Crystal	Space group	Method	Remark	Result	measured
LiFeO$_2$	Fd$\bar{3}$m	r²SCAN+U	-	max. atomic moment 4.01 μB; magnetic polarization J 1.59 T	LiFeO2 (tetragonal, I41/amd): ordered moment = 4.5 μB (for Fe, 77 K)
BaNi2PtO6	P312	PBE+U	the magnetic order is undecided	max. atomic moment 1.63 μB; magnetic polarization J 0.16 T; Fermi-level spin polarization magnitude 100 %; ferromagnetic stabilization energy relative to the lowest competing magnetic order 2 meV per magnetic atom	-
LiRu$_2$B$_2$	I4/mmm	r²SCAN	-	max. atomic moment 0.22 μB; magnetic polarization J 0.08 T; Fermi-level spin polarization magnitude 1 %; ferromagnetic stabilization energy relative to the lowest competing magnetic order -0.2 meV per magnetic atom	-
NaMn2AsTe	I4mm	r²SCAN+rVV10	-	max. atomic moment 3.96 μB; magnetic polarization J 0.00 T; ferromagnetic stabilization energy relative to the lowest competing magnetic order -433.5 meV per magnetic atom	-